DFT results

Eu2Sn3O8 (space group C2/m) | DFT (r2SCAN) | magnitude of the spin contribution to the europium magnetic moment in the presence of SOC: 6.54 μB
InO6TaV (space group No. 15) | r2SCAN+U | magnitude of the spin contribution to the vanadium magnetic moment in the presence of SOC: 0.79 μB | net μ_spin (SOC): 1.00 μB per formula unit
Na3Se6UY2 (space group No. 12) | r2SCAN+rVV10 | magnitude of the spin contribution to the uranium magnetic moment in the presence of SOC: 2.54 μB | net μ_spin (SOC): 2.88 μB per formula unit
CuLi2Se4U (space group No. 10) | DFT (r2SCAN) | magnitude of the spin contribution to the copper magnetic moment in the presence of SOC: 0.18 μB | magnitude of the spin contribution to the uranium magnetic moment in the presence of SOC: 1.54 μB